Simulation summary

[GGA-PBEsol] URbO3Cl (P2_1/m): unit cell volume = 249.5 Å³, number of formula units Z = 2
[GFN1-xTB (tight binding)] Cu2BeI4 (I-42m): unit cell volume (14 atoms) = 426.5 Å³